Computed values

Task: estimate the r2SCAN result for Sr2Zn3GaSn4 [P-4m2].
Answer: mean imaginary part of the interband dielectric function from 800 to 2500 nm 17

Q: What does r2SCAN give for SrAg2Au4 [#139]?
A: The mean imaginary part of the interband dielectric function from 800 to 2500 nm is 25.

Task: estimate the r2SCAN result for TiTa3Cr8 [R3m].
Answer: mean imaginary part of the interband dielectric function from 800 to 2500 nm 29

Q: What does r2SCAN give for TiTaWRu [#99]?
A: The mean imaginary part of the interband dielectric function from 800 to 2500 nm is 33.

Task: estimate the r2SCAN result for Ti5Ru3 [#123].
Answer: mean imaginary part of the interband dielectric function from 800 to 2500 nm 31

Q: What does r2SCAN give for MgIrZnSi [#187]?
A: The mean imaginary part of the interband dielectric function from 800 to 2500 nm is 8.6.

Task: estimate the r2SCAN result for Ba2MgAl2 [#12].
Answer: mean imaginary part of the interband dielectric function from 800 to 2500 nm 26

Q: What does r2SCAN give for Co2Si3P [#115]?
A: The mean imaginary part of the interband dielectric function from 800 to 2500 nm is 17.

Q: What does r2SCAN give for La2Co [#12]?
A: The mean imaginary part of the interband dielectric function from 800 to 2500 nm is 40.

Task: estimate the r2SCAN result for ScPtGa5 [#123].
Answer: mean imaginary part of the interband dielectric function from 800 to 2500 nm 28

Q: What does r2SCAN give for MnCoGe [#189]?
A: The mean imaginary part of the interband dielectric function from 800 to 2500 nm is 29.

Task: estimate the r2SCAN result for Pr3Pt2 [#148].
Answer: mean imaginary part of the interband dielectric function from 800 to 2500 nm 44

Task: estimate the r2SCAN result for Pt4Ag [#139].
Answer: mean imaginary part of the interband dielectric function from 800 to 2500 nm 63

Q: What does r2SCAN give for Ca2NiGe3 [Fmmm]?
A: The mean imaginary part of the interband dielectric function from 800 to 2500 nm is 19.

Task: estimate the r2SCAN result for ScHf2Ni3 [#123].
Answer: mean imaginary part of the interband dielectric function from 800 to 2500 nm 28

Q: What does r2SCAN give for NbW6Mo5 [#71]?
A: The mean imaginary part of the interband dielectric function from 800 to 2500 nm is 29.